Computed values

## Th4Fe13Sn5 (P4/mbm)
r²SCAN results
hull distance: 27 meV atom⁻¹
cohesive energy: 4.81 eV atom⁻¹
density of states at the Fermi level: 0.68 per eV per atom
unenhanced Sommerfeld coefficient γ: 35.0 mJ/(mol K²)
calculated density: 9.03 g/cm³
SOC-corrected formation energy: -0.233 eV atom⁻¹

## AgCuCdSiTe4 (I-4)
r2SCAN+rVV10 results
vibrational contribution to the entropy at 50 K: 68.0 J/(mol K)
vibrational contribution to the entropy at 100 K: 151.2 J/(mol K)
vibrational contribution to the entropy at 200 K: 266.4 J/(mol K)
vibrational contribution to the entropy at 298 K: 340.8 J/(mol K)
vibrational contribution to the entropy at 600 K: 476.8 J/(mol K)
vibrational contribution to the entropy at 1000 K: 577.6 J/(mol K)

## Au$_2$Pd$_3$Sc (Cmmm, no. 65)
r²SCAN results
hull distance: 0.0 meV atom⁻¹
cohesive energy: 4.51 eV atom⁻¹
density of states at the Fermi level: 0.31 per eV per atom
unenhanced Sommerfeld coefficient γ: 4.38 mJ/(mol K²)
calculated density: 12.88 g/cm³
SOC-corrected formation energy: -0.651 eV atom⁻¹

## Zr2Pt5Si3 (Cmc21)
r²SCAN results
hull distance: 57 meV atom⁻¹
cohesive energy: 6.38 eV atom⁻¹
density of states at the Fermi level: 0.36 per eV per atom
unenhanced Sommerfeld coefficient γ: 8.6 mJ/(mol K²)
calculated density: 12.96 g/cm³
SOC-corrected formation energy: -0.983 eV atom⁻¹

## Fe$_3$VNb$_2$ (P6$_3$/mmc, no. 194)
r²SCAN results
hull distance: 0.0 meV atom⁻¹
cohesive energy: 5.34 eV atom⁻¹
density of states at the Fermi level: 0.54 per eV per atom
unenhanced Sommerfeld coefficient γ: 7.62 mJ/(mol K²)
calculated density: 8.04 g/cm³

## In$_2$O$_3$–ZnO glass (39.9 mol% In$_2$O$_3$, 60.1 mol% ZnO)
r2SCAN+rVV10 results
remark: a learned potential made the glass
vibrational contribution to the entropy at 300 K: 2.79 k_B per atom
zero-point energy: 58.3 meV atom⁻¹

## Cu$_2$PbSrO$_2$Se$_2$ (P3m1, no. 156), on the lattice of SrPbCu2O2S2
PBEsol+DMFT results
Sommerfeld constant: 10.808 mJ/(mol K²)

## NiCoMn$_6$ (P$\bar{6}$m2, no. 187), 1 + 1 superlattice
PBEsol+DMFT results
Sommerfeld constant: 40.648 mJ/(mol K²)

## Rh6Ga5Ge (Cmmm)
r²SCAN results
hull distance: 54 meV atom⁻¹
cohesive energy: 4.87 eV atom⁻¹
density of states at the Fermi level: 0.36 per eV per atom
unenhanced Sommerfeld coefficient γ: 10.2 mJ/(mol K²)
calculated density: 10.53 g/cm³

## K2TaTe3O12 (R-3m)
r²SCAN results
hull distance: 26 meV atom⁻¹
cohesive energy: 4.48 eV atom⁻¹
density of states at the Fermi level: 0.15 per eV per atom
unenhanced Sommerfeld coefficient γ: 6.3 mJ/(mol K²)
calculated density: 5.07 g/cm³
SOC-corrected formation energy: -1.655 eV atom⁻¹

## MoRb₂CsCl₈ (P2/m, #10)
r2SCAN+U+rVV10 results
hull distance: 56 meV atom⁻¹
density of states at the Fermi level: 0.05 per eV per atom
unenhanced Sommerfeld coefficient γ: 1.4 mJ/(mol K²)
calculated density: 3.27 g/cm³

## Be$_4$Ba$_4$Si$_{19}$ (I$\bar{4}$3m, no. 217), element: Ba
r2SCAN, harmonic results
upper edge divided by lower edge of the lowest-frequency gap in the r2SCAN phonon spectrum (set to 1 without a gap): 1.14
r2SCAN-calculated energy of zero-point motion: 54.6 meV atom⁻¹
S$_{vib}$(298 K, r2SCAN): 610 J/(mol K)
mean vibration frequency of barium atoms with the r²SCAN meta-GGA: 86 cm^-1
barium mean force constant ⟨F⟩ calculated with r2SCAN: 69 N/m
RMS displacement of Ba along one axis at 0 K (r2SCAN): 0.0393 angstrom

## ilmenite-type CuVO3 (R-3)
r2SCAN+rVV10, harmonic, at constant volume results
C$_V$(298 K) from r2SCAN harmonic phonons: 95.5 J/(mol K)

## ordered Ta$_{0.5}$Nb$_{0.5}$P (Pm, no. 6)
PBEsol+DMFT results
Sommerfeld constant: 2.366 mJ/(mol K²)

## Pt5Al3
r²SCAN results
relative formation volume: -6.42 %
ΔH$_f$: -740.8 kJ/mol
formation energy relative to competing phases: -2.48 kJ/mol

## CrV2MoO6 (R3)
r2SCAN+U results
C$_v$(50 K): 12 J/(mol K)
C$_v$(100 K): 56 J/(mol K)
C$_v$(200 K): 140 J/(mol K)
C$_v$(298 K): 186 J/(mol K)
C$_v$(600 K): 230 J/(mol K)
C$_v$(1000 K): 242 J/(mol K)